- magnesium aluminum oxide spinel: PBEsol unit cell volume 532.5 Å³, number of formula units Z 8
- AlGa4InAs6 (P3m1): PBE unit cell volume (Z = 1) 296.2 Å³